Simulation summary

Formula	Symmetry	System	Functional	Seebeck coefficient at 900 K (doping 1e+18 per cm³) [μV/K]	Seebeck coefficient at 900 K (doping 1e+19 per cm³) [μV/K]	Seebeck coefficient at 900 K (doping 1e+20 per cm³) [μV/K]	Seebeck coefficient at 900 K (doping 1e+21 per cm³) [μV/K]
Cu3TaTe2Se2	Cmm2	electrons	HSE06 + SOC	-736	-537	-340	-146